DFT results

At the DFT (r2SCAN) level, Ag$_{3}$AsO$_{4}$ in P-43n shows a cell volume of 232.0 Å³ and a number of formula units Z of 2. At the DFT (r2SCAN) level, BiThSb in I4/mmm shows a volume of the conventional unit cell of 375.2 Å³ and a number of formula units Z of 4.